Computed values

| compound | functional | remark | result | expt. |
|---|---|---|---|---|
| Pm-3m TmIn3(100) on P42/mnm V8N(100) | r²SCAN+rVV10 | - | work of separation 3.14 J/m²; shortest distance across 2.63 Å; contact potential -0.62 eV | - |
| rhombohedral RbTmO2 (0001) with a cubic V3Sn (111) overlayer | r²SCAN+rVV10 | this method failed a lab check: work of separation | work of separation 0.36 J/m² | - |
| hexagonal CdS (11-20) with a monazite-type LaVO4 (001) overlayer | r²SCAN+rVV10 | - | work of separation 0.637 J/m²; shortest distance across 2.26 Å; interface dipole -0.330 eV | - |
| wurtz-stannite Cu2MgSiS4 (010) with a body-centered tetragonal In (101) overlayer | r²SCAN+rVV10 | this method failed a lab check: work of separation | work of separation 0.437 J/m² | - |
| Cr (110)/Y2Si2O7 (110) interface | r²SCAN+rVV10 | this method failed a lab check: a work of adhesion's change between two substrates | work of separation 1.59 J/m²; work of adhesion (at most twice the metal's surface energy) 1.59 J/m²; contact angle 120 degrees | - |
| P63mc CdSe(11-20) on Pnma MoO3(100) | r²SCAN+rVV10 | - | work of separation 0.201 J/m²; shortest distance across 2.70 Å; interface dipole -0.587 eV | - |
| Pm-3n W(110) on Pa-3 MgTe2(110), fit 2 | r²SCAN+rVV10 | this method failed a lab check: work of separation | work of separation 2.81 J/m² | - |
| bcc Cr (110) with a Pu2C3-type Y2C3 (110) overlayer | r²SCAN+rVV10 | - | work of separation 3.09 J/m²; shortest distance across 1.93 Å; contact potential -2.02 eV | - |
| tetragonal AgAlS2 (110) with a cubic Si (110) overlayer | r²SCAN+rVV10 | - | work of separation 1.48 J/m²; shortest distance across 2.17 Å; interface dipole 0.32 eV | - |
| orthorhombic SrGd2O4 (100) with a β-Zr2N2S (0001) overlayer | r²SCAN+rVV10 | - | work of separation 1.02 J/m²; shortest distance across 2.04 Å; interface dipole 2.27 eV | - |
| Pm-3m Pd3Sn(100) on Fm-3m CaS(100) | r²SCAN+rVV10 | this method failed a lab check: work of separation | work of separation 1.32 J/m² | - |
| P4/nmm HfSiS(001) on Fm-3m BaS(100) | r²SCAN+rVV10 | this method failed a lab check: work of separation | work of separation 0.358 J/m² | - |
| Ir(001) on Si-ended La2SiO5(010) (X1 oxyorthosilicate structure) | r²SCAN+rVV10 | this method failed a lab check: a work of adhesion's change between two substrates | work of separation 1.16 J/m²; work of adhesion (at most twice the metal's surface energy) 1.16 J/m²; contact angle 132 degrees | - |
| P4/nmm SmSF(001) on Pm-3m KMnF3(100) | r²SCAN+rVV10 | - | work of separation 0.629 J/m²; shortest distance across 2.39 Å; interface dipole 1.18 eV | - |
| fcc Cu (110) with a trigonal TiSe2 (0001) overlayer, lattice match 2 | r²SCAN+rVV10 | - | work of separation 1.41 J/m²; shortest distance across 2.37 Å; contact potential 1.02 eV | - |
| tetragonal Ba4As2O (001) with an α-W (100) overlayer | r²SCAN+rVV10 | this method failed a lab check: work of separation | work of separation 1.74 J/m² | - |
| tetragonal Zr3Si (100) with a tetragonal TiAl3 (001) overlayer | r²SCAN+rVV10 | - | work of separation 3.26 J/m²; shortest distance across 2.58 Å; contact potential 0.72 eV | - |
| cubic BAs (110) with an α-Ti3AlC2 (0001) overlayer | r²SCAN+rVV10 | this method failed a lab check: work of separation | work of separation 3.63 J/m² | - |
| cubic ZnAl2O4 (110) with a monoclinic ZrTe3 (001) overlayer | r²SCAN+rVV10 | this method failed a lab check: work of separation | work of separation 0.445 J/m² | - |
| hexagonal WC (10-11) with a fcc Au (111) overlayer, lattice match 2 | r²SCAN+rVV10 | - | work of separation 3.44 J/m²; shortest distance across 2.33 Å; contact potential 1.05 eV | - |
| Bi (0001)/diamond-type C (001) interface | r²SCAN+rVV10 | this method failed its lab check | work of separation 0.83 J/m²; work of adhesion (at most twice the metal's surface energy) 0.62 J/m²; contact angle 0 degrees | Bi on C (graphite): work of adhesion = 0.095 J/m² (liquid metal, contact angle) |
| cubic ScPtSb (110) with a SnSe (111) [Cmcm] overlayer | r²SCAN+rVV10 | - | work of separation 1.02 J/m²; shortest distance across 2.66 Å; interface dipole 0.14 eV | - |
| tetragonal Sr2ZnN2 (001) with a monoclinic Gd3BiO3 (100) overlayer | r²SCAN+rVV10 | - | work of separation 1.09 J/m²; shortest distance across 2.25 Å; interface dipole 2.46 eV | - |
| Pm-3m Ca3SnO(100) on Pnnm OsSb2(101) | r²SCAN+rVV10 | - | work of separation 1.20 J/m²; shortest distance across 2.15 Å; interface dipole -2.79 eV | - |